Simulation summary

r2SCAN predicts that HfMn2 (No. 194) has a Δa/a0 in percent at a ΔV/V0 of 1% of 0.33 and a percent change in lattice parameter c per 1% change in volume of 0.33.

r2SCAN gives Cu2C3S3 (P-1) a Δa/a0 in percent at a ΔV/V0 of 1% of 0.71, an axial strain εb (%) at a volume strain of 1% of 0.21 and a percent change in lattice parameter c per 1% change in volume of 0.25.

r2SCAN gives Fe3ZnC (No. 166) a Δa/a0 in percent at a ΔV/V0 of 1% of 0.29 and a percent change in lattice parameter c per 1% change in volume of 0.42.

r2SCAN predicts that YPt2Ge2 (P4/nmm) (remark: In frozen waves, with the same functional and other k-points, the mode nearest to the one at 153 cm⁻¹ lies at 163, so that frequency is doubtful) has a Δa/a0 in percent at a ΔV/V0 of 1% of 0.42 and a percent change in lattice parameter c per 1% change in volume of 0.15.

r2SCAN gives ZrSnTe (No. 129) a Δa/a0 in percent at a ΔV/V0 of 1% of 0.33 and a percent change in lattice parameter c per 1% change in volume of 0.34.

r2SCAN gives DyAgSn (No. 186) a Δa/a0 in percent at a ΔV/V0 of 1% of 0.27 and a percent change in lattice parameter c per 1% change in volume of 0.46.

r2SCAN predicts that Pb2O(SO4) (C2/m) has a Δa/a0 in percent at a ΔV/V0 of 1% of 0.20, an axial strain εb (%) at a volume strain of 1% of 0.33 and a percent change in lattice parameter c per 1% change in volume of 0.35.

r2SCAN gives LaNiSb2 (No. 129) a Δa/a0 in percent at a ΔV/V0 of 1% of 0.28 and a percent change in lattice parameter c per 1% change in volume of 0.44.

r2SCAN gives Y5Ge3 (No. 193) a Δa/a0 in percent at a ΔV/V0 of 1% of 0.27 and a percent change in lattice parameter c per 1% change in volume of 0.46.

r2SCAN gives CoPd7 (No. 139) a Δa/a0 in percent at a ΔV/V0 of 1% of 0.34 and a percent change in lattice parameter c per 1% change in volume of 0.33.

r2SCAN predicts that La2GeO4(CO3) (No. 2) has a Δa/a0 in percent at a ΔV/V0 of 1% of 0.35, an axial strain εb (%) at a volume strain of 1% of 0.32 and a percent change in lattice parameter c per 1% change in volume of 0.28.

r2SCAN gives NaCuZr2F11 (P-1) a Δa/a0 in percent at a ΔV/V0 of 1% of 0.57, an axial strain εb (%) at a volume strain of 1% of 0.31 and a percent change in lattice parameter c per 1% change in volume of 0.13.

r2SCAN+rVV10 gives S (No. 154) a Δa/a0 in percent at a ΔV/V0 of 1% of 0.48 and a percent change in lattice parameter c per 1% change in volume of 0.05.